Simulation summary

Compound	Space group	System	Theory	Remark	Defect formation energy with E$_{F}$ halfway between the VBM and CBM [eV]
C$_{6}$H$_{4}$CsNO$_{3}$	P2$_{1}$/c	F dopant on an O site (FO), defect on 4e at 0.14, 0.49, 0.16, at the chemical potentials of the phases the host would decompose to	r²SCAN+rVV10 with HSE06 band edges	further charges may be stable	1.85
ordered CaSe$_{0.2}$S$_{0.8}$	C2/m	S self-interstitial ($\mathrm{S_{i}}$), at the allowed chemical potentials that minimize its formation energy	r²SCAN with HSE06 band edges	-	2.24
Ra2SrSe3	P-3m1	interstitial Sr, in the growth that favours it most	r²SCAN+rVV10 with HSE06 band edges	-	0.70
Cu$_{3}$PSe$_{4}$	I$\bar{4}$2m	Li dopant on a Cu site (LiCu), 2a (0, 0, 0), allowed μ$_{i}$ giving the lowest defect ΔH$_{f}$	r²SCAN with HSE06 band edges	-	0.08
stannite-type Cu2ZnGeS4	-	Zn vacancy (V_Zn), in the growth that favours it most	r²SCAN with HSE06 band edges	further charges may be stable	0.82
Sr$_{6}$TiO$_{8}$	Fm$\bar{3}$m	Li dopant on a Sr site (LiSr), at the allowed chemical potentials that minimize its formation energy	r²SCAN with HSE06 band edges	-	0.02
bixbyite Dy$_{2}$O$_{3}$	-	Cl dopant on an O site (ClO), at the allowed chemical potentials that minimize its formation energy	r²SCAN with HSE06 band edges	further charges may be stable	0.01
PoO$_{2}$	Fm$\bar{3}$m	F dopant on an O site (FO), at the allowed chemical potentials that minimize its formation energy	r²SCAN with HSE06 band edges	-	-0.55
Cu2InAlTe4	I-4	In on Cu's site, site 2c at 0 0.5 0.25, in the growth that favours it most	r²SCAN+rVV10 with HSE06 band edges	further charges may be stable	1.49
C$_{8}$H$_{8}$Cu$_{2}$N$_{8}$	P2$_{1}$/c	C monovacancy (VC), defect on 4e at 0.44, 0.56, 0.8, at the chemical potentials of the phases the host would decompose to	r²SCAN+rVV10 with HSE06 band edges	-	1.56
CuAu-I ordered InGaAs2	P-4m2	In vacancy, in the growth that favours it most	r²SCAN+rVV10 with HSE06 band edges	-	2.66
3R-MoSe$_{2}$	-	Se monovacancy (VSe), 3a (0, 0, 0.42), allowed μ$_{i}$ giving the lowest defect ΔH$_{f}$	r²SCAN+rVV10 with HSE06 band edges	-	1.85
B$_{2}$AsP	P$\bar{4}$m2	P monovacancy (VP), at the allowed chemical potentials that minimize its formation energy	r²SCAN with HSE06 band edges	further charges may be stable	3.70
BaAgScS$_{3}$	Pnma	F dopant on a S site (FS), Wyckoff 4c, x = 0.41, y = 0.25, z = 0.07, in the chemical potential limit that most favors the defect	r²SCAN with HSE06 band edges	-	1.36
anosovite-type Ta$_{3}$N$_{5}$	-	Y dopant on a Ta site (YTa), equilibrated with the material's decomposition phases, lattice site 4c (0, 0.2, 0.25)	r²SCAN with HSE06 band edges	further charges may be stable	2.88
Ca$_{6}$Bi$_{2}$AsP	P2$_{1}$/c	O dopant on an As site (OAs), at the allowed chemical potentials that minimize its formation energy	r²SCAN+rVV10 with HSE06 band edges	-	1.30
BaTi4O9	Pmmn	interstitial H, in the growth that favours it most	r²SCAN with HSE06 band edges	-	-0.08
β-NaFeO2-type ZnGeN$_{2}$	-	Li dopant on a Zn site (LiZn), in equilibrium with the host's decomposition products	r²SCAN with HSE06 band edges	further charges may be stable	1.03
AlAs	-	N dopant on an As site (NAs), at the allowed chemical potentials that minimize its formation energy	r²SCAN with HSE06 band edges	-	2.15
Li$_{4}$InAsO$_{6}$	C2	N dopant on an O site (NO), Wyckoff 4c, x = 0.22, y = 0.3, z = 0.73, in the chemical potential limit that most favors the defect	r²SCAN with HSE06 band edges	-	2.89
CsMgH$_{3}$	R$\bar{3}$m	Al dopant on a Mg site (AlMg), 3b site (0, 0, 0.5), in equilibrium with the compound's decomposition products	r²SCAN with HSE06 band edges	further charges may be stable	-0.47
Ta$_{2}$Pt$_{3}$Se$_{8}$	Pbam	Pt antisite on the Ta site (PtTa), at the allowed chemical potentials that minimize its formation energy	r²SCAN with HSE06 band edges	-	2.35
ordered Mg$_{0.5}$Cd$_{0.5}$Te	Pmc2$_{1}$	Te monovacancy (VTe), 2a (0, 0.16, 0.63), allowed μ$_{i}$ giving the lowest defect ΔH$_{f}$	r²SCAN+rVV10 with HSE06 band edges	further charges may be stable	2.14
BiB2O4F	P32	N on O's site, site 3a at 0.15 0.35 0.6, in the growth that favours it most	r²SCAN with HSE06 band edges	-	1.97
Ga3Al2P3S3	Pmm2	S vacancy, site 1b at 0 0.5 0.22, in the growth that favours it most	r²SCAN with HSE06 band edges	further charges may be stable	1.19
cubic antiperovskite Ca$_{3}$GeO	Pm$\bar{3}$m	La dopant on a Ca site (LaCa), at the allowed chemical potentials that minimize its formation energy	r²SCAN with HSE06 band edges	further charges may be stable	0.49
SrCaTeSe	R3m	Li dopant on a Ca site (LiCa), at the allowed chemical potentials that minimize its formation energy	r²SCAN+rVV10 with HSE06 band edges	further charges may be stable	0.11
Rb2Pt3S4	Fmmm	Ba on Rb's site, in the growth that favours it most	r²SCAN+rVV10 with HSE06 band edges	further charges may be stable	1.20
AgGa$_{3}$As$_{2}$Se$_{2}$	P$\bar{4}$m2	F dopant on a Se site (FSe), at the allowed chemical potentials that minimize its formation energy	r²SCAN with HSE06 band edges	-	1.45
CdAl$_{4}$Sb$_{4}$S	R3m	H interstitial ($\mathrm{H_{i}}$), at the allowed chemical potentials that minimize its formation energy	r²SCAN+rVV10 with HSE06 band edges	-	1.57
Pb2Ti3O8	C2/m	interstitial H, in the growth that favours it most	r²SCAN+rVV10 with HSE06 band edges	-	0.60
Ti2Ni2GaSb	I-42d	Ga vacancy, in the growth that favours it most	r²SCAN with HSE06 band edges	further charges may be stable	3.35